Computed values

LDA gives a neutral selenium vacancy (VSe) (3-fold site) in a sheet of Bi$_{2}$SSe$_{2}$ (35 atoms per supercell) (remark: doubtful) an ionization energy of 5.95 eV.